CsTiO(OH)3 (R-3m) was studied in r²SCAN+rVV10, where its EST (hole) equals 1.01 eV, its separation between the STH level and the top of the valence band equals 2.66 eV and its O-centered hole polaron level depth equals 2.66 eV.
Ba3W2O9 (R-3m) was studied in r2SCAN, where its EST (hole) equals 0.77 eV, its separation between the STH level and the top of the valence band equals 2.15 eV and its O-centered hole polaron level depth equals 2.15 eV.